First-principles data

ordered MgSe0.2Te0.8 in R3m | PBEsol | hole effective mass m_h* harmonically averaged over directions 0.461 m0